tetragonal GaAgSiSe4 (space group I-4), N dopant on a Se site, under the most favorable growth conditions for the defect by r2SCAN+rVV10 with HSE06 band edges -> formation energy for EF in the middle of the band gap 2.20 eV
BaMg5Bi4 (space group P-3m1), Cr on Mg's site, site 2d at 1/3 2/3 0.2, in the growth that favours it most by r2SCAN+rVV10 with HSE06 band edges -> formation energy for EF in the middle of the band gap 1.18 eV
tetragonal Mg2TeSe (space group I-42d), Mg-site vacancy, under the most favorable growth conditions for the defect by r2SCAN+rVV10 with HSE06 band edges -> formation energy for EF in the middle of the band gap 1.80 eV
tetragonal BeZn3Te4 (space group I-42m), H at an interstitial site, under the most favorable growth conditions for the defect by r2SCAN+rVV10 with HSE06 band edges -> formation energy for EF in the middle of the band gap 1.64 eV
marcasite-type iron diphosphide, Fe-site vacancy, under the most favorable growth conditions for the defect by r2SCAN with HSE06 band edges (remark: further charges may be stable) -> formation energy for EF in the middle of the band gap 2.57 eV
monoclinic Bi2O2Se (bismuth oxyselenide) (space group C2/c), O-site vacancy, under the most favorable growth conditions for the defect by r2SCAN+rVV10 with HSE06 band edges (remark: further charges may be stable) -> formation energy for EF in the middle of the band gap -0.29 eV
trigonal InScCu2O4 (space group P-3m1), Sc on the In site, under the most favorable growth conditions for the defect by r2SCAN with HSE06 band edges -> formation energy for EF in the middle of the band gap 0.12 eV
monoclinic CaB12H12 (calcium dodecahydro-closo-dodecaborate) (space group C2/c), H-site vacancy, 8f position, fractional coordinates 0.23, 0.46, 0.4, with the compound's decomposition products as reservoirs by r2SCAN with HSE06 band edges (remark: further charges may be stable) -> formation energy for EF in the middle of the band gap 1.70 eV
GeAsSe (space group C2/m), interstitial H, in the growth that favours it most by r2SCAN+rVV10 with HSE06 band edges (remark: further charges may be stable) -> formation energy for EF in the middle of the band gap 1.35 eV
Al2Si2O7 (space group C2/c), P on Si's site, in the growth that favours it most by r2SCAN with HSE06 band edges -> formation energy for EF in the middle of the band gap 0.50 eV
tetragonal CdHgMg2Se4 (space group I-42m), Mg on the Cd site, under the most favorable growth conditions for the defect by r2SCAN+rVV10 with HSE06 band edges -> formation energy for EF in the middle of the band gap 0.02 eV
orthorhombic Cd2GeP4 (space group Pnma), As dopant on a P site, 4c position, (x, y, z) = (0.1, 0.25, 0.96), growth chemical potentials minimizing the defect's E_form by r2SCAN with HSE06 band edges -> formation energy for EF in the middle of the band gap -0.01 eV